DFT results

| Formula | Symmetry | Method | Result |
|---|---|---|---|
| Cu2Mn3Te4 | Pna21 | r²SCAN | unit-cell volume (36 atoms) 890.3 Å³ |
| Be3ZnSe4 | P-43m | GGA-PBE | conventional cell volume (8 atoms) 150.9 Å³ |
| delafossite AgInO2 | - | HSE | cell volume V (hexagonal axes, 12 atoms) 178.3 Å³ |
| Au2TlInS4 | P2221 | GGA-PBEsol | cell volume 385.8 Å³; number of formula units Z 2; volume per atom 24.11 Å³ |
| Cd2Rh2Ge | C2/m | GGA-PBEsol | unit-cell volume 171.8 Å³; number of atoms in the cell 10 |
| ZnPb2SnTe4 | P2/m | GGA-PBEsol | cell volume V 239.7 Å³; number of formula units Z 1 |
| NbFeRhIr | I-4m2 | r²SCAN | volume of the conventional unit cell (Z = 2) 116.0 Å³; volume per atom 14.50 Å³ |
| PbMg3SeTe3 | Pmm2 | AM05 | cell volume V 279.8 Å³; number of formula units Z 1 |